Q: What does r²SCAN+rVV10 give for TlSrInTe$_3$ (space group Cmcm)?
A: The formation energy per atom is -0.93 eV atom⁻¹.

Q: What does r2SCAN give for Mg$_2$ZrS$_4$ (space group Cmcm)?
A: The K/μ is 1.83, the longitudinal elastic wave velocity (v$_l$) is 6.41 km s⁻¹, the shear wave velocity is 3.61 km s⁻¹, the average sound velocity is 4.01 km s⁻¹, the Debye temperature is 449 K and the amorphous limit of the lattice thermal conductivity is 1.1 W/m·K.